Task: estimate the r2SCAN+rVV10 result for Bi2MnS4 in Fd-3m (at 300 K).
Answer: cutoff frequency for 50% of the phonon heat transport 37 cm^-1 and cutoff frequency for 90% of the phonon heat transport 80 cm^-1